First-principles data

r2SCAN+rVV10 predicts that O3 Se2 Te2 (C2, #5) has a volume of the conventional unit cell (Z = 2) of 284.1 Å³ and a volume per atom of 20.29 Å³.
GGA-PBE gives ScTiSi (P-62m) a cell volume of 162.0 Å³ and a number of atoms in the cell of 9.